Task: estimate the HSE06 + SOC result for holes in pre-perovskite PbTiO3 (space group I4/m).
Answer: thermoelectric power at 600 K and a carrier density of 1e+18 cm⁻³ 653 μV/K, thermoelectric power at 600 K and a carrier density of 1e+19 cm⁻³ 456 μV/K, thermoelectric power at 600 K and a carrier density of 1e+20 cm⁻³ 271 μV/K and thermoelectric power at 600 K and a carrier density of 1e+21 cm⁻³ 144 μV/K